Crystal; Space group; System; Method; Remark; Result
niobium(IV) oxide; C2/m; -; r2SCAN+SOC; The undoped crystal's own electrons and holes change the coefficient by 10 μV/K or more up to 10²¹ per cm³ at 300 K, up to 10²¹ at 600 K and up to 10²¹ at 900 K, and the second set's often at heavier doping and lower temperature too. Those values, of which some even have their sign reversed, hang on the overlap, and on giving electrons and holes the same relaxation time. r2SCAN can close a real gap. HSE06 gives these bands a gap of 0.33 eV; "undoped electrical conductivity over relaxation time along the best-conducting direction at 300 K 6.4 ×10¹⁸ per Ω m s; undoped electrical conductivity over relaxation time along the best-conducting direction at 600 K 14 ×10¹⁸ per Ω m s; undoped electrical conductivity over relaxation time along the best-conducting direction at 900 K 22 ×10¹⁸ per Ω m s; undoped conductivity-to-relaxation-time ratio in the second most conductive principal direction at 300 K 5.2 ×10¹⁸ per Ω m s; undoped conductivity-to-relaxation-time ratio in the second most conductive principal direction at 600 K 9.5 ×10¹⁸ per Ω m s; undoped conductivity-to-relaxation-time ratio in the second most conductive principal direction at 900 K 13 ×10¹⁸ per Ω m s"
Ag₂Se₄SiZn; I-4; phosphorus at the silicon position (P_Si); HSE06; -; "transition level ε(1+/0) measured from the VBM 1.61 eV; transition level ε(1+/0) measured down from the CBM 0.36 eV; transition level ε(0/1−) measured from the VBM 1.80 eV; transition level ε(0/1−) measured down from the CBM 0.17 eV"
AlHfNi₆; P4/mmm; -; r2SCAN; -; "elastic stiffness constant C11 288 GPa; elastic stiffness constant C12 149 GPa; elastic stiffness constant C13 168 GPa; elastic stiffness constant C33 266 GPa; elastic stiffness constant C44 136 GPa; elastic stiffness constant C66 121 GPa"
CdGaInO₄; R3m; -; r2SCAN-L; -; calculated bandgap energy 0.93 eV
SbSc₂Y; Cmcm; -; r2SCAN+rVV10; -; bulk modulus B_0 71 GPa
BiHfZr; I4mm; -; r2SCAN; -; "abs. cross section per particle volume (small sphere in water, 400–700 nm) 9.5 μm²/μm³; abs. cross section per particle volume (small sphere in water, 700–1350 nm) 3.6 μm²/μm³"
Co₂Ta₃W; Fmm2; biaxial ε_∥ = +1.5%, (001) plane; HSE06; -; calculated bandgap energy 0.00 eV
S₄SbTl₃; P-1; -; r2SCAN+rVV10; -; "conduction-band density-of-states effective mass 0.62 m0; N_C (300 K) 1.2e+19 cm^-3; energy of the next conduction band above the lowest one 0.20 eV; hole effective mass 0.99 m0; hole density-of-states effective mass 2.5 m0; effective valence band density of states (300 K) 1e+20 cm^-3"
Sr3Mg4ON4; P2/m; -; r2SCAN; -; bulk modulus B_0 89 GPa
Br₂FeO₃Sb₂; P-1; -; r2SCAN+U+rVV10; -; "hole effective mass at 27° from the a* axis 6.5 m0; hole effective mass at 17° from the c axis 9.1 m0"
Bi₂Cs₂Pt; Cmcm; using the Cs₂PtSb₂ cell parameters; HSE06; -; calculated bandgap energy 0.92 eV
CaNb₂O₄; Pbcm; temperature: 300, mass of: Nb, mass: 45.0; Boltzmann equation in the hybrid HSE06, with Nb's mass set to 45; -; "wave-like tunneling fraction of κ_L at 300 K from the HSE06 Boltzmann transport equation with one element's atomic mass altered 2.06 %; four-phonon scattering fraction for heat-carrying phonons at 300 K (BTE, HSE06, one element's mass changed) 3.6 %; Λ_50% of κ_L accumulation (300 K, BTE, HSE06, one element's mass changed) 40.0 nm; κ_L along a at 300 K (HSE06 BTE, one element's mass changed) 31.84 W/m·K; lattice thermal conductivity along the b axis at 300 K from the Boltzmann transport equation in HSE06 with the atomic mass of one element changed 11.06 W/m·K; lattice thermal conductivity along the c axis at 300 K (BTE, HSE06) with the atomic mass of one element altered 28.67 W/m·K"
Cs3Hg2PdF9; P-3m1; -; HSE06; -; calculated bandgap energy 2.55 eV
Ba₂O₄Ta; I4/mmm; under 4 GPa; r2SCAN; -; calculated bandgap energy 0.00 eV
BaCa₂Cu; Cmcm; -; r2SCAN; -; "E_above_hull 84 meV per atom; cohesive energy (E_coh) 2.50 eV per atom; ρ_calc 3.08 g/cm^3"
palladium(II) oxide chloride; I4₁/amd; neutral vacant palladium site (Va_Pd), 30 atoms per supercell; r2SCAN+rVV10; -; "calculated width of the largest electronic gap close to E_F 0.638 eV; calculated electronic gap between occupied and empty levels 0.000 eV"